Simulation summary

When monoclinic Al<sub>4</sub>Cr<sub>5</sub>Se<sub>12</sub> (P2/m) is calculated with r2SCAN+U+rVV10, the unit-cell volume is 471.4 Å³ and the number of atoms in the cell is 21.
When cubic Ag<sub>4</sub>(SO<sub>4</sub>)Te (P2<sub>1</sub>3) is calculated with DFT-r2SCAN, the unit-cell volume is 668.0 Å³, the number of atoms in the cell is 40 and the volume per atom is 16.70 Å³.
When CoCsH₆Zn (P312) is calculated with HSEsol, the unit-cell volume (9 atoms) is 106.9 Å³ and the volume per atom is 11.88 Å³.
We ran SG4 on tetragonal Cd<sub>3</sub>La<sub>4</sub>Ge (P4/mmm) and found that its unit-cell volume is 223.0 Å³, its number of formula units Z is 1 and its volume per atom is 27.88 Å³.
When InScO3 (R3c) is calculated with DFT-PBEsol, the unit-cell volume (hexagonal axes) is 366.0 Å³ and the number of atoms in the cell is 30.
We ran PBE+rVV10L on cubic LaZn (Pm-3m) and found that its unit-cell volume is 52.17 Å³, its number of formula units Z is 1 and its volume per atom is 26.08 Å³.
We ran DFT-r2SCAN on tetragonal ZrNbO<sub>4</sub> (P4/mmm) and found that its unit-cell volume is 63.68 Å³ and its number of atoms in the cell is 6.
We ran DFT-r2SCAN on tetragonal LaNi<sub>2</sub> (I4<sub>1</sub>/amd) and found that its unit-cell volume is 228.2 Å³, its number of atoms in the cell is 12 and its volume per atom is 19.02 Å³.
We ran MACE-MPA-0 (machine-learned potential) on rhombohedral Y<sub>2</sub>Ni<sub>3</sub>PCl (R3m) (remark: doubtful: it relaxed to a cell whose proportions differ from the given one's by over 8%) and found that its unit-cell volume (hexagonal axes) is 375.0 Å³, its number of formula units Z is 3 and its volume per atom is 17.86 Å³.
When trigonal HfWCN (P3m1) is calculated with rev-vdW-DF2, the unit-cell volume is 43.41 Å³ and the number of atoms in the cell is 4.
We ran DFT-r2SCAN on orthorhombic Cr<sub>3</sub>Rh<sub>5</sub> (Amm2) and found that its unit-cell volume is 216.6 Å³, its number of formula units Z is 2 and its volume per atom is 13.54 Å³.
When cubic Ti<sub>4</sub>N<sub>3</sub> (Pm-3m) is calculated with DFT-r2SCAN, the unit-cell volume (Z = 1) is 74.97 Å³ and the volume per atom is 10.71 Å³.
We ran r2SCAN+rVV10 on La2CdSe4 (I-42d) and found that its unit-cell volume is 730.8 Å³, its number of formula units Z is 4 and its volume per atom is 26.10 Å³.
When tetragonal Th<sub>2</sub>SnO<sub>2</sub> (I4/mmm) is calculated with DFT-PBE, the unit-cell volume is 209.1 Å³ and the number of formula units Z is 2.
When rhombohedral KAsF<sub>6</sub> is calculated with DFT-PBE, the unit-cell volume (hexagonal axes) is 370.0 Å³ and the number of atoms in the cell is 24.
We ran PET-OMAD-S (machine-learned potential) on monoclinic ZnSnPAs (Cc) and found that its unit-cell volume is 377.5 Å³ and its number of formula units Z is 4.
We ran DFT-r2SCAN on rhombohedral SnSi<sub>6</sub>CGe<sub>6</sub> (R3m) and found that its unit-cell volume (hexagonal axes) is 869.7 Å³ and its number of formula units Z is 3.
When rhombohedral Rb<sub>3</sub>Ru<sub>2</sub>Br<sub>9</sub> (R3m) is calculated with DFT-r2SCAN, the unit-cell volume (hexagonal axes, 42 atoms) is 1309 Å³.
When hexagonal NaBaNiH<sub>3</sub> (P6<sub>3</sub>/mmc) is calculated with DFT-r2SCAN, the unit-cell volume is 173.0 Å³ and the number of atoms in the cell is 12.
When rhombohedral MgZnO<sub>2</sub> (R3m) is calculated with rigid-ion Morse (force field), the unit-cell volume (hexagonal axes) is 285.1 Å³ and the number of formula units Z is 6.
We ran DFT-r2SCAN on Sc3GaN4 (C2/m) and found that its unit-cell volume is 176.1 Å³ and its number of formula units Z is 2.
When cubic Ti<sub>3</sub>TaN (Pm-3m) is calculated with DFT-PBEsol, the unit-cell volume is 70.35 Å³ and the number of formula units Z is 1.
We ran DFT-r2SCAN on cubic Ti<sub>2</sub>VMo (Fm-3m) and found that its unit-cell volume (16 atoms) is 254.1 Å³ and its volume per atom is 15.88 Å³.
We ran DFT-r2SCAN on trigonal ZrAl<sub>4</sub>C<sub>4</sub> (P-3m1) and found that its unit-cell volume is 212.4 Å³ and its number of formula units Z is 2.